crystal & space group & functional & result \\
\hline
K$_{3}$B$_{6}$O$_{10}$Br & R3m & DFT (r2SCAN) & elastic constant (C11) 133 GPa; elastic constant (C12) 27.9 GPa; elastic constant (C13) 41.2 GPa; elastic constant (C33) 62.4 GPa; elastic constant (C44) 43.1 GPa; elastic constant (C14) 19.5 GPa \\
In$_{3}$Ag$_{3}$Y$_{2}$Ca & Amm2 & DFT (r2SCAN) & elastic constant (C44) 36.0 GPa; elastic constant (C55) 49.5 GPa; elastic constant (C66) 47.5 GPa \\
PtIrNiTi & Pmmm & DFT (r2SCAN) & elastic constant (C44) 190 GPa; elastic constant (C55) 162 GPa; elastic constant (C66) 167 GPa \\
ferroselite (FeSe$_{2}$) & - & DFT (r2SCAN) & elastic constant (C11) 248 GPa; elastic constant (C12) 41.9 GPa; elastic constant (C13) 81.3 GPa; elastic constant (C22) 310 GPa; elastic constant (C23) 38.0 GPa; elastic constant (C33) 246 GPa \\